First-principles data

* LaPdAlGa (space group #12), superlattice with 2/2 periodicity: r²SCAN mean distance from Ga to its 3 nearest neighbours 2.547 Å, mean distance from Al to its 3 nearest neighbours 2.543 Å